Computed values

ZrNi2Si2 (space group I4/mmm), at 2.5 GPa by PBEsol → lowest optical phonon frequency at Γ (imaginary shown as negative) 176.6 cm⁻¹, direction-averaged CLTE at 300 K 7.971 10⁻⁶/K, Grüneisen parameter at 300 K 1.699, constant-pressure heat capacity (Cp) at 300 K 110.85 J/(mol K), entropy S at T = 298.15 K 121.80 J/(mol K)
CaLaPTe (space group R3m) by r2SCAN → lowest optical phonon frequency at Γ (imaginary shown as negative) 93.01 cm⁻¹, direction-averaged CLTE at 300 K 11.39 10⁻⁶/K, linear thermal expansivity normal to the c-axis at 300 K 11.02 10⁻⁶/K, α_c at 300 K 12.15 10⁻⁶/K, Grüneisen parameter at 300 K 1.397, constant-pressure heat capacity (Cp) at 300 K 96.52 J/(mol K)
SnSi5C6 (space group Pmm2) by r2SCAN → lowest optical phonon frequency at Γ (imaginary shown as negative) 143.8 cm⁻¹, direction-averaged CLTE at 300 K 2.597 10⁻⁶/K, Grüneisen parameter at 300 K 0.763, constant-pressure heat capacity (Cp) at 300 K 172.0 J/(mol K), entropy S at T = 298.15 K 122.9 J/(mol K)
CaF2 (space group Fm-3m), started as Immm by PET-OMAD-S (machine-learned potential) → lowest optical phonon frequency at Γ (imaginary shown as negative) 250.1 cm⁻¹, direction-averaged CLTE at 300 K 19.32 10⁻⁶/K, Grüneisen parameter at 300 K 1.763, constant-pressure heat capacity (Cp) at 300 K 67.83 J/(mol K), entropy S at T = 298.15 K 69.45 J/(mol K) [observed: linear thermal expansion coefficient = 19 10⁻⁶/K (fluorite, 273 to 373 K), Grüneisen parameter = 1.7 (fluorite), heat capacity = 16 cal/(mol K) (273 to 303 K, average over range), standard entropy = 68.87 J/(mol K) (fluorite, 298 K)]